Simulation summary

Calculations on Bi2MgS4 (space group C2/m) with HSE yield a calculated minimum direct band gap of 2.55 eV, a crystallographic density D_x of 5.48 g/cm³ and an energy relative to the most stable decomposition products of -10 meV per atom.
Calculations on monoclinic Mg3Rb2Cl8 (space group C2/m) with HSE yield a calculated minimum direct band gap of 6.32 eV and a calculated band gap with SOC of 6.24 eV.
With HSE, we obtain for tetragonal ZrCaO3 (space group I4/mcm) a calculated minimum direct band gap of 5.36 eV and a calculated band gap with SOC of 5.31 eV.
Calculations on monoclinic ZrRhMnO5 (space group P21/c) with r²SCAN+U yield a calculated minimum direct band gap of 1.28 eV.
With HSE, we obtain for cubic BiAgSr2 (space group Fm-3m) a calculated minimum direct band gap of 0.06 eV and a calculated band gap with SOC of 0.00 eV.
With HSE, we obtain for monoclinic SnGa4O8 (space group C2/m) a calculated minimum direct band gap of 4.09 eV and a calculated band gap with SOC of 4.05 eV.
Calculations on rhombohedral K2MnSe2O6 (space group R-3m) with HSE yield a calculated minimum direct band gap of 4.95 eV.
With HSE, we obtain for monoclinic AlNa2F6 (space group P21/c) a calculated minimum direct band gap of 0.85 eV.
Calculations on orthorhombic YTeBr (space group Pmmn) with HSE yield a calculated minimum direct band gap of 2.13 eV.
With HSE, we obtain for orthorhombic Bi2Sr2O7 (space group Imma) a calculated minimum direct band gap of 1.80 eV.
With r²SCAN+rVV10, we obtain for orthorhombic ThLiKS3 (space group Cmcm) a calculated minimum direct band gap of 3.22 eV and a calculated band gap with SOC of 3.17 eV.
With HSE, we obtain for monoclinic RbSb (space group P21/c) a calculated minimum direct band gap of 1.23 eV, a calculated band gap with SOC of 1.14 eV and a calculated direct band gap with SOC of 1.17 eV. Measurements on RbSb (P212121) find a band gap of 0.88 eV.